Q: What does r²SCAN+rVV10 with HSE06 band edges give for antisite Bi on the Te sublattice (BiTe) in Bi2WO4(TeO3)2 (C2/c)?
A: The unpaired-spin count for q = +2 is 1, the unpaired-spin count for q = +1 is 0.00 and the unpaired-spin count for q = -1 is 0.00.

Task: estimate the r²SCAN with HSE06 band edges result for the Zn interstitial (Zn_{i}) in β-silicon nitride.
Answer: unpaired-spin count for q = +2 0.00, unpaired-spin count for q = +1 1, unpaired-spin count for q = 0 0.00 and unpaired-spin count for q = -2 0.00

Q: What does r²SCAN with HSE06 band edges give for a Ga monovacancy (VGa) in InGa3N4 (P3m1) (Wyck. 1b, frac. coords. 1/3 2/3 0.26)?
A: The unpaired-spin count for q = -1 is 2, the unpaired-spin count for q = -2 is 1 and the unpaired-spin count for q = -3 is 0.00.

Task: estimate the r²SCAN with HSE06 band edges result for interstitial O (O_{i}) in aragonite-type strontium carbonate.
Answer: unpaired-spin count for q = +1 1, unpaired-spin count for q = 0 0.00, unpaired-spin count for q = -1 1 and unpaired-spin count for q = -2 0.00